DFT results

| compound | space group | theory | remark | result |
|---|---|---|---|---|
| Hg₂ZnS₃ | P3m1 | r²SCAN with spin–orbit coupling | The undoped crystal's own electrons and holes change the coefficient by 10 μV/K or more up to 10¹⁹ per cm³ at 600 K and up to 10¹⁹ at 900 K, and the second set's often at heavier doping and lower temperature too. Those values, of which some even have their sign reversed, hang on the gap, and on giving electrons and holes the same relaxation time. r2SCAN usually makes a gap too narrow. HSE06 gives these bands a gap of 0.97 eV | undoped Seebeck coefficient (a, 300 K) -436 μV/K; undoped Seebeck coefficient (a, 600 K) -204 μV/K; undoped Seebeck coefficient (a, 900 K) -134 μV/K; undoped Seebeck coefficient (c, 300 K) -549 μV/K; undoped Seebeck coefficient (c, 600 K) -293 μV/K; undoped Seebeck coefficient (c, 900 K) -220 μV/K |
| Y₂Ru₃Ge₅ | Ibam | r²SCAN with spin–orbit coupling | The undoped crystal's own electrons and holes change the coefficient by 10 μV/K or more up to 10²⁰ per cm³ at 300 K, up to 10²¹ at 600 K and up to 10²¹ at 900 K, and the second set's often at heavier doping and lower temperature too. Those values hang on the overlap, and on giving electrons and holes the same relaxation time. HSE06 gives these bands no gap | undoped Seebeck coefficient (c, 300 K) 10 μV/K; undoped Seebeck coefficient (c, 600 K) 10 μV/K; undoped Seebeck coefficient (c, 900 K) 7 μV/K |
| GeSbTe₃ | R3̄ | HSE06 with spin–orbit coupling | - | undoped Seebeck coefficient (300 K) -358 μV/K; undoped Seebeck coefficient (600 K) -160 μV/K; undoped Seebeck coefficient (900 K) -102 μV/K |
| ZnGa₂Te₃Se | P1 | HSE06 with spin–orbit coupling | - | undoped Seebeck coefficient (best conducting, 900 K) -352 μV/K; undoped Seebeck coefficient (second, 900 K) -310 μV/K; undoped Seebeck coefficient (third, 900 K) -490 μV/K |
| La₂CuS₄ | P2₁/c | r²SCAN with spin–orbit coupling | - | undoped Seebeck coefficient (best conducting, 900 K) 54 μV/K; undoped Seebeck coefficient (second, 900 K) 483 μV/K; undoped Seebeck coefficient (third, 900 K) -281 μV/K |
| Y₂Cu₂O₂TeSe | P4mm | HSE06 with spin–orbit coupling | - | undoped Seebeck coefficient (c, 900 K) -932 μV/K |
| MgHg₂S₃ | Cmc2₁ | r²SCAN with spin–orbit coupling | The undoped crystal's own electrons and holes change the coefficient by 10 μV/K or more up to 10¹⁸ per cm³ at 900 K, and the second set's often at heavier doping and lower temperature too. Those values hang on the gap, and on giving electrons and holes the same relaxation time. r2SCAN usually makes a gap too narrow. HSE06 gives these bands a gap of 1.74 eV | undoped Seebeck coefficient (600 K) -758 μV/K; undoped Seebeck coefficient (900 K) -495 μV/K |
| BiPd₂O₄ | P1̄ | HSE06 with spin–orbit coupling | - | undoped Seebeck coefficient (best conducting, 300 K) 769 μV/K; undoped Seebeck coefficient (best conducting, 600 K) 471 μV/K; undoped Seebeck coefficient (best conducting, 900 K) 355 μV/K; undoped Seebeck coefficient (second, 300 K) -875 μV/K; undoped Seebeck coefficient (second, 600 K) -525 μV/K; undoped Seebeck coefficient (second, 900 K) -397 μV/K |
| GeSb₂Te₄ | R3m | HSE06 with spin–orbit coupling | - | undoped Seebeck coefficient (a, 300 K) 0 μV/K; undoped Seebeck coefficient (a, 600 K) 3 μV/K; undoped Seebeck coefficient (a, 900 K) 2 μV/K; undoped Seebeck coefficient (c, 300 K) 89 μV/K; undoped Seebeck coefficient (c, 600 K) 106 μV/K; undoped Seebeck coefficient (c, 900 K) 100 μV/K |
| AgAuTe | C2/m | r²SCAN with spin–orbit coupling | The undoped crystal's own electrons and holes change the coefficient by 10 μV/K or more up to 10²¹ per cm³ at 300 K, up to 10²¹ at 600 K and up to 10²¹ at 900 K, and the second set's often at heavier doping and lower temperature too. Those values hang on the overlap, and on giving electrons and holes the same relaxation time. r2SCAN can close a real gap. HSE06 gives these bands no gap | undoped Seebeck coefficient (third, 300 K) 5 μV/K; undoped Seebeck coefficient (third, 600 K) 8 μV/K; undoped Seebeck coefficient (third, 900 K) 8 μV/K |
| Ag₂BeSnSe₄ | I4̄ | r²SCAN with spin–orbit coupling | The undoped crystal's own electrons and holes change the coefficient by 10 μV/K or more up to 10¹⁸ per cm³ at 900 K, and the second set's often at heavier doping and lower temperature too. Those values hang on the gap, and on giving electrons and holes the same relaxation time. r2SCAN usually makes a gap too narrow. HSE06 gives these bands a gap of 1.39 eV | undoped Seebeck coefficient (a, 600 K) -506 μV/K; undoped Seebeck coefficient (a, 900 K) -345 μV/K; undoped Seebeck coefficient (c, 600 K) -515 μV/K; undoped Seebeck coefficient (c, 900 K) -359 μV/K |
| Cd₄ZnO₅ | R3m | r²SCAN with spin–orbit coupling | The undoped crystal's own electrons and holes change the coefficient by 10 μV/K or more up to 10¹⁹ per cm³ at 300 K, up to 10²⁰ at 600 K and up to 10²⁰ at 900 K, and the second set's often at heavier doping and lower temperature too. Those values, of which some even have their sign reversed, hang on the gap, and on giving electrons and holes the same relaxation time. r2SCAN usually makes a gap too narrow | undoped Seebeck coefficient (300 K) -173 μV/K; undoped Seebeck coefficient (600 K) -121 μV/K; undoped Seebeck coefficient (900 K) -107 μV/K |
| beta-KBiS₂ | - | HSE06 with spin–orbit coupling | - | undoped Seebeck coefficient (a, 900 K) -520 μV/K; undoped Seebeck coefficient (c, 900 K) -499 μV/K |
| BaLaCuTeSe2 | Cmcm | HSE06 with spin–orbit coupling | - | undoped Seebeck coefficient (a, 900 K) -190 μV/K; undoped Seebeck coefficient (b, 900 K) -630 μV/K; undoped Seebeck coefficient (c, 900 K) -63 μV/K |
| HgCd₃Te₄ | I4̄2m | HSE06 with spin–orbit coupling | - | undoped Seebeck coefficient (a, 600 K) -511 μV/K; undoped Seebeck coefficient (a, 900 K) -332 μV/K; undoped Seebeck coefficient (c, 600 K) -509 μV/K; undoped Seebeck coefficient (c, 900 K) -330 μV/K |
| BiZnInS₄ | Imma | HSE06 with spin–orbit coupling | - | undoped Seebeck coefficient (a, 900 K) -481 μV/K; undoped Seebeck coefficient (b, 900 K) -294 μV/K; undoped Seebeck coefficient (c, 900 K) -408 μV/K |
| Ba₃SrGe₂ | Ibam | HSE06 with spin–orbit coupling | - | undoped Seebeck coefficient (a, 300 K) -216 μV/K; undoped Seebeck coefficient (a, 600 K) -100 μV/K; undoped Seebeck coefficient (a, 900 K) -42 μV/K; undoped Seebeck coefficient (b, 300 K) 22 μV/K; undoped Seebeck coefficient (b, 600 K) 56 μV/K; undoped Seebeck coefficient (b, 900 K) 10 μV/K |
| CdZn4Te4S | Imm2 | HSE06 with spin–orbit coupling | - | undoped Seebeck coefficient (a, 900 K) -273 μV/K; undoped Seebeck coefficient (b, 900 K) -974 μV/K; undoped Seebeck coefficient (c, 900 K) -679 μV/K |
| Hg₃BeSe₄ | I4̄2m | r²SCAN with spin–orbit coupling | The undoped crystal's own electrons and holes change the coefficient by 10 μV/K or more up to 10¹⁹ per cm³ at 600 K and up to 10¹⁹ at 900 K, and the second set's often at heavier doping and lower temperature too. Those values, of which some even have their sign reversed, hang on the gap, and on giving electrons and holes the same relaxation time. r2SCAN usually makes a gap too narrow. HSE06 gives these bands a gap of 0.71 eV | undoped Seebeck coefficient (300 K) -354 μV/K; undoped Seebeck coefficient (600 K) -184 μV/K; undoped Seebeck coefficient (900 K) -131 μV/K |
| 2H-InAs | - | HSE06 with spin–orbit coupling | - | undoped Seebeck coefficient (a, 300 K) -515 μV/K; undoped Seebeck coefficient (a, 600 K) -265 μV/K; undoped Seebeck coefficient (a, 900 K) -182 μV/K; undoped Seebeck coefficient (c, 300 K) -578 μV/K; undoped Seebeck coefficient (c, 600 K) -288 μV/K; undoped Seebeck coefficient (c, 900 K) -201 μV/K |
| Ba₃ZnON₂ | P4/mmm | r²SCAN with spin–orbit coupling | The undoped crystal's own electrons and holes change the coefficient by 10 μV/K or more up to 10¹⁸ per cm³ at 600 K and up to 10¹⁹ at 900 K, and the second set's often at heavier doping and lower temperature too. Those values, of which some even have their sign reversed, hang on the gap, and on giving electrons and holes the same relaxation time. r2SCAN usually makes a gap too narrow. HSE06 gives these bands a gap of 1.21 eV | undoped Seebeck coefficient (300 K) -280 μV/K; undoped Seebeck coefficient (600 K) -178 μV/K; undoped Seebeck coefficient (900 K) -138 μV/K |
| Sb₂AsS₂ | C2/m | r²SCAN with spin–orbit coupling | The undoped crystal's own electrons and holes change the coefficient by 10 μV/K or more up to 10¹⁸ per cm³ at 600 K and up to 10¹⁹ at 900 K, and the second set's often at heavier doping and lower temperature too. Those values, of which some even have their sign reversed, hang on the gap, and on giving electrons and holes the same relaxation time. r2SCAN usually makes a gap too narrow. HSE06 gives these bands a gap of 0.59 eV | undoped Seebeck coefficient (best conducting, 300 K) -442 μV/K; undoped Seebeck coefficient (best conducting, 600 K) -280 μV/K; undoped Seebeck coefficient (best conducting, 900 K) -232 μV/K; undoped Seebeck coefficient (second, 300 K) 464 μV/K; undoped Seebeck coefficient (second, 600 K) 297 μV/K; undoped Seebeck coefficient (second, 900 K) 223 μV/K |
| 3R-Lu₂CCl₂ | - | HSE06 with spin–orbit coupling | - | undoped Seebeck coefficient (a, 900 K) -611 μV/K |
| Al₂Se₅ | C2/m | r²SCAN with spin–orbit coupling | - | undoped Seebeck coefficient (900 K) -421 μV/K |